Computed values

| crystal | symmetry | case | theory | result |
|---|---|---|---|---|
| trigonal La₂O₃(0001) on CaFe2O4-type SrIn₂O₄(001) | - | - | r2SCAN+rVV10 with HSE06 band edges | VBM of La₂O₃ relative to SrIn₂O₄ 0.85 eV; CBM of La₂O₃ relative to SrIn₂O₄ 2.64 eV |
| LiHgPO4 | P-421m | at 600 K | r2SCAN+rVV10 | phonon frequency at which cumulative κ_lat reaches 50% of the total 50 cm-1; phonon frequency at which cumulative κ_lat reaches 90% of the total 191 cm-1 |
| MgMnSiO₄ olivine | - | - | r2SCAN+U | shear modulus of elasticity 63 GPa; Young modulus 162 GPa |
| Ga₅As₃Se₃ | Pmm2, orthorhombic | - | r2SCAN+rVV10 | energy above the hull (EAH) 7 meV atom⁻¹; cohesive energy (E_coh) 3.50 eV per atom; volumetric mass density 5.17 g/cm^3 |